First-principles data

r2SCAN run on Sr2IrPt3Al4 (P-4m2) finished: cell volume = 193.9 Å³, number of formula units Z = 1
MACE-MPA-0+D3(BJ) (machine-learned potential) run on TaScO4 (P-4m2, No. 115) finished: cell volume = 63.09 Å³, number of formula units Z = 1
PBEsol run on Nb3SrO6 (R32, No. 155) finished: cell volume (hexagonal axes) = 415.5 Å³, number of formula units Z = 3
r2SCAN run on Na4Si2Se5 (P-1, No. 2) finished: cell volume (Z = 2) = 535.9 Å³
r2SCAN+rVV10 run on Ac2LaNa3S6 (C2/m, No. 12) finished: cell volume = 632.4 Å³, number of atoms in the cell = 24
GFN1-xTB (tight binding) run on WZ InP finished: cell volume = 106.8 Å³, number of formula units Z = 2
r2SCAN run on Mg2SSe (I-42d) finished: cell volume = 390.7 Å³, number of formula units Z = 4
PBE run on V3S4 (C2/m, No. 12) finished: cell volume = 216.4 Å³, number of atoms in the cell = 14, volume per atom = 15.46 Å³
PBE0 run on Cu3Bi6S10I (Pnma, No. 62) finished: cell volume = 1939 Å³, number of formula units Z = 4, volume per atom = 24.24 Å³
r2SCAN+rVV10 run on NH4C4H4(CH2O2N) (P-1, No. 2) finished: cell volume = 316.5 Å³, number of formula units Z = 2
PET-OMAD-S (machine-learned potential) run on Cd2Sc2AlMg3 (Immm, No. 71) finished: cell volume = 326.5 Å³, number of atoms in the cell = 16, volume per atom = 20.40 Å³
r2SCAN+rVV10 run on TlNa2KBr4 (Imma, No. 74) finished: cell volume = 999.7 Å³, number of formula units Z = 4
revPBE run on K2Si2O5 (Cc, No. 9) (remark: it relaxed far from the starting structure) finished: cell volume (Z = 12) = 1809 Å³, volume per atom = 16.75 Å³
HSE06 run on InKC2O6 (R-3, No. 148) finished: cell volume (hexagonal axes, 30 atoms) = 400.7 Å³, volume per atom = 13.36 Å³
rMS-RPBEl run on Ti7Ir (Fm-3m, No. 225) finished: cell volume = 531.3 Å³, number of atoms in the cell = 32
r2SCAN+rVV10 run on PI3 (P63) finished: cell volume (8 atoms) = 315.7 Å³